Crystal, Symmetry, Case, Functional, Remark, Result
PdZr6Cl15, Im-3m, -, r2SCAN+rVV10, -, mean Bader charge (Pd) -2.24 e; mean Bader charge (Zr) 2.09 e; mean Bader charge (Cl) -0.69 e
VCa2O4Cl, Pbcm, antisite Ca on the vanadium sublattice, DFT-HSE06, -, transition level above valence band (0/-2) 2.57 eV; transition level below conduction band (0/-2) 2.36 eV; transition level above valence band (-2/-3) 2.84 eV; transition level below conduction band (-2/-3) 2.09 eV
C5H8O5, C2, -, r2SCAN+rVV10, -, bulk modulus 16 GPa
Au3PtCa2Ge4, P-4m2, -, DFT-r2SCAN, -, states at the Fermi level per eV per atom of its element (Ca 3d) 0.34; states at the Fermi level per eV per atom of its element (Pt 5d) 0.47; states at the Fermi level per eV per atom of its element (Au 5d) 0.13; states at the Fermi level per eV per atom of its element (Ge 4s) 0.077; states at the Fermi level per eV per atom of its element (Ge 4p) 0.49
NiPdGe, Pnma, -, the RPA on a reaction (on r2SCAN's orbitals), -, energy given off on taking up solid S by the RPA 0.58 eV per S atom
Mo2WO6, P42/mnm, -, r2SCAN+U, -, density 7.33 g/cm³; energy above competing phases -13 meV/atom
Ga3FeMg2, P63/mmc, "neutral H interstitial, 36-atom cell", DFT-r2SCAN, -, density of states within about 0.4 eV of the Fermi level 0.348 states/eV per atom; spin polarisation near the Fermi level -32.42 %; net spin moment of the cell 11.01 μB; largest spin moment on one atom 2.297 μB
GaPd2Ca, R-3m, -, DFT-r2SCAN, -, permittivity at 633 nm (ε1) -2.8; permittivity at 633 nm (ε2) 4.7
"non-crystalline SiAlOxNy (Si:Al = 95:5, O:N = 48:52)", -, -, r2SCAN+rVV10, a learned potential made the glass, harmonic heat capacity (100 K) 0.195 J/(g K); harmonic heat capacity (150 K) 0.348 J/(g K); harmonic heat capacity (200 K) 0.485 J/(g K); harmonic heat capacity (250 K) 0.605 J/(g K); harmonic heat capacity (300 K) 0.706 J/(g K); harmonic heat capacity (400 K) 0.860 J/(g K)
Sn2ZnAgCa, I-4m2, Mössbauer hyperfine parameters of 119Sn, DFT-r2SCAN, -, isomer shift against CaSnO3 or SnO2 (Sn) 1.86 mm/s; quadrupole splitting (Sn) -0.61 mm/s; field gradient Vzz (Sn) 7.28 ×10²¹ V/m²; field gradient's asymmetry (Sn) 0.23
Y4GeO8, Pnma, "F on O's site, site 4c at 0.12 0.25 0.78, in the growth that favours it most", r2SCAN with HSE06 band edges, further charges may be stable, formation energy with Fermi level at valence band top (charge +1) -2.26 eV
CaNi4Cu, P-6m2, -, DFT-r2SCAN, -, log moment slope with log volume 0.94; hydrostatic bulk modulus 133 GPa
In2ZnAu8, Immm, -, DFT-r2SCAN, -, mean Bader charge (Au) -0.31 e; mean Bader charge (Zn) 0.69 e; mean Bader charge (In) 0.91 e
Bi4Te4I3Cl, Cm, -, vdW-DF3-opt1, -, mean electron effective mass 0.25 m_e
Zn8TeSe7, F-43m, -, DFT-HSE06, -, "least vertical distance from the electrons' band to the next, near its edge, in HSE06, up to 5 eV 1.05 eV"
AlZn2Pd, P63/mmc, -, DFT-r2SCAN, -, plasma frequency 6.75 eV; rms Fermi velocity 11.2 ×10⁵ m/s; resistivity times mean free path 12.5 ×10⁻¹⁶ Ω m²; lowest plasma frequency 5.52 eV; highest plasma frequency 7.30 eV; resistivity times mean free path along best axis 11.2 ×10⁻¹⁶ Ω m²